According to MACE-MPA-0 (machine-learned potential), Ga₃Al₂P₂Bi₃ (No. 160) has a shear modulus (Hill average) of 15.71 GPa, a Young's modulus (Hill average) of 42.87 GPa, an elastic constant C11 of 74.23 GPa, an elastic constant C12 of 42.99 GPa, an elastic constant C13 of 38.13 GPa and an elastic constant C33 of 89.46 GPa.

At the SevenNet-0 (machine-learned potential) level, RuNiRh (No. 107) shows a shear modulus (Hill average) of 61.37 GPa, a Young's modulus (Hill average) of 170.1 GPa, an elastic constant C11 of 397.9 GPa, an elastic constant C12 of 151.5 GPa, an elastic constant C13 of 207.8 GPa and an elastic constant C33 of 305.1 GPa.